DFT results

formula, space group, method, remark, formation energy [eV atom⁻¹]
Ba₂CsI₆Li, "R3, no. 146", r2SCAN+rVV10, -, -1.79
BaCa₂PtY, "P4/mmm, no. 123", PBEsol+SOC, doubtful: it includes the strain energy of another functional's geometry, -0.40
Fe3Ag, Pm-3m, DFT (r2SCAN), -, 0.33
As₄NbTa, "P2/m, no. 10", DFT (LDA), doubtful: it includes the strain energy of another functional's geometry, -0.55